DFT results

r2SCAN+U predicts that MgVO3 [Cmcm] has an rms vibrational amplitude of Mg in the a direction at 298 K of 0.077 angstrom, an rms displacement u_rms of Mg along [010] at T = 298 K of 0.085 angstrom, a u_rms of Mg along c at 298 K of 0.079 angstrom, an rms vibrational amplitude of V in the a direction at 298 K of 0.071 angstrom, an rms displacement u_rms of V along [010] at T = 298 K of 0.079 angstrom and a u_rms of V along c at 298 K of 0.069 angstrom.

r²SCAN gives Tl2B12H12 [Fm-3] a bulk modulus divided by modulus of rigidity of 3.25, a speed of sound (longitudinal) of 2.68 km/s, a shear wave velocity of 1.25 km/s, a mean sound speed of 1.41 km/s, a θ_Debye of 185 K and a κ_min of 0.56 W/(m·K).